DFT results

When Na2GeS2 in P21/m is calculated with r2SCAN meta-GGA, the unit cell volume (10 atoms) is 244.6 Å³.
When orthorhombic Na$_2$SiO$_3$ in Cmc2$_1$, no. 36 is calculated with PET-OMATPES (a learned potential that was trained on r²SCAN), at its own relaxed structure and not DFT's, the volume of the unit cell is 303.4 Å³, the number of atoms in the cell is 24 and the volume per atom is 12.64 Å³.
We ran HSE06 hybrid DFT on orthorhombic KMo$_2$Br$_7$ in Fmm2, no. 42 and found that its conventional cell volume (Z = 4) is 1252 Å³ and its volume per atom is 31.29 Å³.
When trigonal TiPt$_2$S$_3$Se$_3$ in P3m1, no. 156 is calculated with vdW-DF3-opt2, the volume of the unit cell (9 atoms) is 178.4 Å³.